Computed values

| Compound | Space group | System | Functional | Longest Co bond length in the first coordination shell [Å] | Lattice strain perpendicular to the (100) planes [%] |
|---|---|---|---|---|---|
| RuCo5 | #12 | -2% equibiaxial strain in (100) | DFT (PBEsol) | 2.525 | 0.811 |